Computed values

r2SCAN+rVV10 predicts that SrSmAlO₄(110) [I4mm] (remark: 4f levels left out) has a surface electron affinity (semilocal DFT) of 2.43 eV and an E_vac − E_VBM (semilocal DFT) of 6.31 eV.